First-principles data

Q: What does r2SCAN+rVV10 give for GaC (space group C2)?
A: The unit cell volume is 1990 Å³ and the number of formula units Z is 72.

Task: estimate the PBEsol result for hexagonal TiNi (space group P-6m2).
Answer: unit cell volume (2 atoms) 26.21 Å³

Task: estimate the optB86b-vdW result for tetragonal SrMgZnN<sub>2</sub> (space group I4mm).
Answer: unit-cell volume 161.9 Å³ and number of formula units Z 2

Q: What does SevenNet-l3i5 (machine-learned potential) give for rhombohedral GaAlO<sub>3</sub> (space group R-3)?
A: The unit cell volume (hexagonal axes, Z = 6) is 281.7 Å³.